Ba3 Bi1 Na1 O6 (R3̄c, #167)
functional: DFT-r2SCAN
volume per atom: 17 A^3/atom

Fe1 V2 W1 (Fm3̄m, #225), neutral vacancy on the Fe sublattice, 32-atom supercell
functional: DFT-PBEsol
remark: doubtful: the average over energy may be far from the value at the Fermi level itself, and can even change the other way
density of electronic states g(E) within roughly 0.4 eV on either side of the Fermi level: 0.754 states/eV per atom

Ag3 Sn6 Sr2 (P6̄2m, #189)
functional: DFT-r2SCAN
ρλ product along the least favorable axis: 36.4 ×10⁻¹⁶ Ω m²

C1 Si1 (P3̄m1, #164)
functional: DFT-r2SCAN
shear modulus G: 191 GPa
modulus of elasticity: 443 GPa
experiment: C1 Si1 (phase not stated): shear modulus 168.3 GPa (298 K, sample density 3.128 g/cm3); C1 Si1 (α, P63mc): Young's modulus 390 GPa (ceramic, sintered)

Ga3 In1 Pd12 (P4/mmm, #123)
functional: DFT-r2SCAN
average Pd Bader charge: -0.25 e
average In Bader charge: 0.85 e
average Ga Bader charge: 0.70 e

Al4 Dy1 Ni1 (Cmcm, #63)
functional: DFT-r2SCAN
intensity reflection coefficient at 450 nm: 58 %
intensity reflection coefficient at 550 nm: 57 %
intensity reflection coefficient at 633 nm: 56 %
intensity reflection coefficient at 650 nm: 56 %

In1 S1 Te1 (P2₁/c, #14)
functional: r2SCAN + spin-orbit coupling
remark: The undoped crystal's own electrons and holes change the coefficient by 10 μV/K or more up to 10¹⁹ per cm³ at 300 K, up to 10²⁰ at 600 K and up to 10²⁰ at 900 K, and the second set's often at heavier doping and lower temperature too. Those values hang on the gap, and on giving electrons and holes the same relaxation time. r2SCAN usually makes a gap too narrow. HSE06 gives these bands a gap of 0.46 eV
intrinsic σ/τ along the most conductive axis at 300 K: 0.45 ×10¹⁸ per Ω m s
intrinsic σ/τ along the most conductive axis at 600 K: 3.7 ×10¹⁸ per Ω m s
intrinsic σ/τ along the most conductive axis at 900 K: 9.2 ×10¹⁸ per Ω m s
undoped electrical conductivity over relaxation time along the second principal axis at 300 K: 0.43 ×10¹⁸ per Ω m s
undoped electrical conductivity over relaxation time along the second principal axis at 600 K: 3.3 ×10¹⁸ per Ω m s
undoped electrical conductivity over relaxation time along the second principal axis at 900 K: 7.7 ×10¹⁸ per Ω m s

Li3 Na1 Nb4 O12 (Im3̄, #204)
functional: r2SCAN + spin-orbit coupling
spin splitting of the valence band: 0.00 meV
valence-band spin-splitting constant: 0.00 eV Å
conduction-band spin splitting Δc: 0.00 meV
spin-splitting coefficient α for conduction electrons: 0.00 eV Å

Au1 Nb3 Zn1 (P2₁3, #198)
functional: DFT-r2SCAN
B0: 181 GPa

non-crystalline Si₀.₆₈B₀.₂₆P₀.₀₆O₁.₉
functional: r2SCAN+rVV10
remark: a learned potential made the glass
mass per unit volume: 2.190 g/cm³
modulus of elasticity: 53.6 GPa
average cation CN: 3.73
bond length averaged over all bonds: 1.564 angstrom
energy of formation ΔEf: -2.81 eV atom⁻¹

Ca1 Ra1 Se2 (R3̄m, #166)
functional: DFT-HSE06
remark: without LO-TO splitting
highest Γ-point phonon frequency: 198 cm^-1

La1 N5 Si3 (P2₁2₁2₁, #19), T/K = 600
functional: DFT-r2SCAN
third- to second-order force ratio F3/F2 in percent at classical thermal displacements: 17
percentage share of four-phonon interactions in the scattering of heat-conducting phonons: 8
coherence contribution to lattice thermal conductivity in percent: 21

Ga1 Nb2 (I4/mmm, #139)
functional: PBEsol+SOC
remark: without LO-TO splitting
highest Γ-point phonon frequency: 211 cm^-1

S2 Se1 Tl6 (P31m, #157)
functional: r2SCAN+rVV10
hull distance: 0.0 meV per atom
energy of cohesion: 2.98 eV atom⁻¹
crystal density: 8.58 g/cm³
formation energy per atom including spin-orbit coupling: -0.355 eV atom⁻¹

Ge1 V6 W1 (Amm2, #38)
functional: DFT-r2SCAN
ρλ product along the least favorable axis: 16.5 ×10⁻¹⁶ Ω m²

C₁₅H₁₅FN₂OS (Cc, #9)
functional: r2SCAN+rVV10
m*_DOS (electrons): 15 mₑ
electron effective density of states (Nc) at 300 K: 1.5e+21 cm⁻³
splitting between the lowest and second-lowest conduction bands: 0.00 eV
effective hole mass: 2.3 mₑ
hole DOS mass mdh: 3.7 mₑ
VB effective density of states at 300 K: 1.8e+20 cm⁻³